Computed values

Crystal & Symmetry & Case & Functional & Remark & Result \\
\hline
CuMnO2 & C2/m & (100) surface, ending in O over CuMn, from the bulk band edges & r2SCAN+U & - & VBM depth below vacuum 5.2 eV \\
Te$_{3}$SeO$_{8}$ & P-1, No. 2 & vacant Se site (Va$_{\mathrm{Se}}$), in the growth that favours it most & r2SCAN+rVV10 with HSE06 band edges & further charges may be stable; From another starting structure this defect rearranged the whole cell, so a lower form exists, its energies are upper limits, and its levels may be wrong & defect formation energy at mid-gap 2.63 eV \\
Y3HfN4 & Cmmm & - & r²SCAN & - & plasma frequency along the a axis 5.0 eV; plasma energy ħω_p in the b direction 4.8 eV; c-axis plasma frequency 5.0 eV \\
ScTiNiIr & F-43m & - & r²SCAN & - & ΔE$_{f}$ -0.7 eV per atom \\
ScZrBi & I4/mmm & neutral Bi vacancy, 30-atom cell & LDA & - & density of states within about 0.4 eV of the Fermi energy 0.979 states/eV per atom \\
Zr$_{3}$Rh$_{2}$IrAl$_{3}$ & P-62m, No. 189 & - & r²SCAN & - & G 41.1 GPa; modulus of elasticity 114 GPa; transverse contraction ratio 0.38; density 8.05 g/cm³; K 164 GPa; A$_{U}$ 3.9 \\
Sr2ScGaO5 & Cmc21 & - & r²SCAN & - & ΔE$_{hull}$ 64 meV atom⁻¹; E$_{coh}$ 5.75 eV per atom; density 5.01 g/cm³ \\
hafnium triselenide & P2$_{1}$/m, No. 11 & As-on-Se substitution (As$_{\mathrm{Se}}$), site 2e at 0.61 0.25 0.83 & r2SCAN+rVV10 with HSE06 band edges & - & ε(1+/0) − E$_{v}$ 0.05 eV; E$_{c}$ − ε(1+/0) 0.90 eV; ε(0/1-) − E$_{v}$ 0.52 eV; E$_{c}$ − ε(0/1-) 0.43 eV \\